First-principles data

r²SCAN+rVV10 predicts that ordered Cd0.5Zn0.5Se (space group #122) has a highest phonon frequency of 240 cm-1, a highest longitudinal phonon frequency at gamma of 240 cm-1, a mean phonon frequency of 140 cm-1, a Debye temperature of the mean phonon frequency of 268 K, a widest phonon gap of 0 cm-1 and a zero point energy of 26.0 meV/atom.
r²SCAN predicts that PbIn2S4 (space group Pnma) has a highest phonon frequency of 328 cm-1, a mean phonon frequency of 165 cm-1, a Debye temperature of the mean phonon frequency of 317 K, a widest phonon gap of 0 cm-1, a zero point energy of 30.7 meV/atom and an isochoric specific heat at 298 K of 0.289 J/(g K).
r²SCAN gives Cu2HgSnTeS3 (space group Cm) (remark: may be too low, without LO-TO splitting) a highest phonon frequency of 329 cm-1.
r²SCAN predicts that AgPt2Se3 (space group P-3m1) has a highest phonon frequency of 236 cm-1, a mean phonon frequency of 144 cm-1, a Debye temperature of the mean phonon frequency of 276 K, a widest phonon gap of 0 cm-1, a zero point energy of 26.8 meV/atom and an isochoric specific heat at 298 K of 0.194 J/(g K).
r²SCAN+rVV10 gives Tl2PdCl6 (space group Fm-3m) a highest phonon frequency of 353 cm-1, a highest longitudinal phonon frequency at gamma of 351 cm-1, a mean phonon frequency of 148 cm-1, a Debye temperature of the mean phonon frequency of 284 K, a widest phonon gap of 92 cm-1 and a zero point energy of 27.5 meV/atom.
r²SCAN gives VFe4AlSi2 (space group R-3m) a highest phonon frequency of 484 cm-1, a highest longitudinal phonon frequency at gamma of 455 cm-1, a mean phonon frequency of 309 cm-1, a Debye temperature of the mean phonon frequency of 593 K, a widest phonon gap of 0 cm-1 and a zero point energy of 57.5 meV/atom.
r²SCAN predicts that beta-Ba3Y(BO3)3 has a highest phonon frequency of 1326 cm-1, a highest longitudinal phonon frequency at gamma of 1316 cm-1, a mean phonon frequency of 448 cm-1, a Debye temperature of the mean phonon frequency of 859 K, a widest phonon gap of 253 cm-1 and a zero point energy of 83.2 meV/atom.
r²SCAN+rVV10 predicts that rubidium tetrachlorozincate (space group #62) has a highest phonon frequency of 328 cm-1 and a highest longitudinal phonon frequency at gamma of 328 cm-1.
r²SCAN predicts that ScZr2 (space group #63) has a highest phonon frequency of 227 cm-1, a mean phonon frequency of 146 cm-1, a Debye temperature of the mean phonon frequency of 281 K, a widest phonon gap of 0 cm-1, a zero point energy of 27.2 meV/atom and an isochoric specific heat at 298 K of 0.315 J/(g K).
r²SCAN predicts that YCu2O4 (space group #15) has a highest phonon frequency of 655 cm-1, a highest longitudinal phonon frequency at gamma of 652 cm-1, a mean phonon frequency of 352 cm-1, a Debye temperature of the mean phonon frequency of 675 K, a widest phonon gap of 0 cm-1 and a zero point energy of 65.4 meV/atom.
r²SCAN predicts that rubidium dichromate (space group #15) has a highest phonon frequency of 1040 cm-1, a highest longitudinal phonon frequency at gamma of 1040 cm-1, a mean phonon frequency of 364 cm-1, a Debye temperature of the mean phonon frequency of 699 K, a widest phonon gap of 178 cm-1 and a zero point energy of 67.7 meV/atom.
r²SCAN predicts that Ca2Hf3S8 (space group #12) has a highest phonon frequency of 372 cm-1, a highest longitudinal phonon frequency at gamma of 368 cm-1, a mean phonon frequency of 201 cm-1, a Debye temperature of the mean phonon frequency of 386 K, a widest phonon gap of 0 cm-1 and a zero point energy of 37.4 meV/atom.
r²SCAN+rVV10 predicts that K4HgAs2 (space group #166) has a highest phonon frequency of 251 cm-1, a highest longitudinal phonon frequency at gamma of 251 cm-1, a mean phonon frequency of 101 cm-1, a Debye temperature of the mean phonon frequency of 194 K, a widest phonon gap of 51 cm-1 and a zero point energy of 18.8 meV/atom.
r²SCAN predicts that Mn3B4 (space group #71) has a highest phonon frequency of 903 cm-1, a mean phonon frequency of 457 cm-1, a Debye temperature of the mean phonon frequency of 878 K, a widest phonon gap of 87 cm-1, a zero point energy of 85.1 meV/atom and an isochoric specific heat at 298 K of 0.565 J/(g K).
r²SCAN+rVV10 predicts that KPb2Cl5 (space group P21/c) has a highest phonon frequency of 231 cm-1, a highest longitudinal phonon frequency at gamma of 231 cm-1, a mean phonon frequency of 115 cm-1, a Debye temperature of the mean phonon frequency of 220 K, a widest phonon gap of 0 cm-1 and a zero point energy of 21.4 meV/atom.
r²SCAN+U predicts that AgNiF6 (space group #148) has a highest phonon frequency of 608 cm-1, a mean phonon frequency of 278 cm-1, a Debye temperature of the mean phonon frequency of 534 K, a widest phonon gap of 62 cm-1, a zero point energy of 51.7 meV/atom and an isochoric specific heat at 298 K of 0.599 J/(g K).
r²SCAN predicts that Li8GeO6 (space group #185) has a highest phonon frequency of 820 cm-1, a highest longitudinal phonon frequency at gamma of 820 cm-1, a mean phonon frequency of 428 cm-1, a Debye temperature of the mean phonon frequency of 821 K, a widest phonon gap of 0 cm-1 and a zero point energy of 79.6 meV/atom.
r²SCAN predicts that Ca3P3N7 (space group #13) has a highest phonon frequency of 1215 cm-1, a highest longitudinal phonon frequency at gamma of 1215 cm-1, a mean phonon frequency of 496 cm-1, a Debye temperature of the mean phonon frequency of 952 K, a widest phonon gap of 107 cm-1 and a zero point energy of 92.3 meV/atom.
r²SCAN+rVV10 gives Ag2HgSnSeS3 (space group #8) (remark: may be too low, without LO-TO splitting) a highest phonon frequency of 345 cm-1.
r²SCAN+rVV10 gives weinschenkite (YPO4·2H2O) a highest phonon frequency of 3501 cm-1, a highest longitudinal phonon frequency at gamma of 3501 cm-1, a mean phonon frequency of 861 cm-1, a Debye temperature of the mean phonon frequency of 1651 K, a widest phonon gap of 1539 cm-1 and a zero point energy of 160.1 meV/atom.
r²SCAN predicts that CaGa2Se2S2 (space group Cccm) has a highest phonon frequency of 381 cm-1, a mean phonon frequency of 180 cm-1, a Debye temperature of the mean phonon frequency of 346 K, a widest phonon gap of 0 cm-1, a zero point energy of 33.5 meV/atom and an isochoric specific heat at 298 K of 0.403 J/(g K).
r²SCAN+U predicts that Mg6ZnMnO8 (space group #123) has a highest phonon frequency of 657 cm-1, a highest longitudinal phonon frequency at gamma of 652 cm-1, a mean phonon frequency of 361 cm-1, a Debye temperature of the mean phonon frequency of 692 K, a widest phonon gap of 0 cm-1 and a zero point energy of 67.1 meV/atom.
r²SCAN+rVV10 predicts that CdPtCl6 (space group #163) has a highest phonon frequency of 339 cm-1, a mean phonon frequency of 185 cm-1, a Debye temperature of the mean phonon frequency of 354 K, a widest phonon gap of 54 cm-1, a zero point energy of 34.4 meV/atom and an isochoric specific heat at 298 K of 0.353 J/(g K).
r²SCAN gives Ho2O2Se (space group #164) a highest phonon frequency of 566 cm-1, a highest longitudinal phonon frequency at gamma of 565 cm-1, a mean phonon frequency of 253 cm-1, a Debye temperature of the mean phonon frequency of 485 K, a widest phonon gap of 68 cm-1 and a zero point energy of 47.0 meV/atom.
r²SCAN+rVV10 predicts that Ga3AsSe3 (space group Cm) has a highest phonon frequency of 307 cm-1, a highest longitudinal phonon frequency at gamma of 307 cm-1, a mean phonon frequency of 166 cm-1, a Debye temperature of the mean phonon frequency of 319 K, a widest phonon gap of 19 cm-1 and a zero point energy of 31.0 meV/atom.
r²SCAN+U gives Y3VO6 (space group #36) a highest phonon frequency of 687 cm-1, a highest longitudinal phonon frequency at gamma of 679 cm-1, a mean phonon frequency of 327 cm-1, a Debye temperature of the mean phonon frequency of 628 K, a widest phonon gap of 0 cm-1 and a zero point energy of 60.9 meV/atom.
r²SCAN gives ordered Hf0.5Zr0.5O2 (space group #4) a highest phonon frequency of 790 cm-1, a highest longitudinal phonon frequency at gamma of 790 cm-1, a mean phonon frequency of 370 cm-1, a Debye temperature of the mean phonon frequency of 710 K, a widest phonon gap of 0 cm-1 and a zero point energy of 68.9 meV/atom.
r²SCAN+U gives V(BF4)F (space group C2/c) (remark: has imaginary modes) a highest phonon frequency of 1151 cm-1 and a highest longitudinal phonon frequency at gamma of 1147 cm-1.
r²SCAN predicts that Rb2Al2Si3O10 (space group #43) has a highest phonon frequency of 1135 cm-1, a highest longitudinal phonon frequency at gamma of 1135 cm-1, a mean phonon frequency of 471 cm-1, a Debye temperature of the mean phonon frequency of 904 K, a widest phonon gap of 163 cm-1 and a zero point energy of 87.7 meV/atom.
r²SCAN predicts that Li3Gd(BO3)2 (space group #14) has a highest phonon frequency of 1413 cm-1, a highest longitudinal phonon frequency at gamma of 1413 cm-1, a mean phonon frequency of 511 cm-1, a Debye temperature of the mean phonon frequency of 980 K, a widest phonon gap of 231 cm-1 and a zero point energy of 95.0 meV/atom.
r²SCAN predicts that Ag2CuSbS4 (space group #121) (remark: may be too low, without LO-TO splitting) has a highest phonon frequency of 344 cm-1.
r²SCAN gives Hf2TlC MAX phase a highest phonon frequency of 617 cm-1, a mean phonon frequency of 234 cm-1, a Debye temperature of the mean phonon frequency of 450 K, a widest phonon gap of 315 cm-1, a zero point energy of 43.6 meV/atom and an isochoric specific heat at 298 K of 0.150 J/(g K).